Computed values

Compound & Space group & System & Functional & Sommerfeld coefficient [mJ/(mol K²)] \\
\hline
monoclinic HfZrV2Se8 & P2/m, no. 10 & at 1 GPa & PBEsol+DMFT & 52.14 \\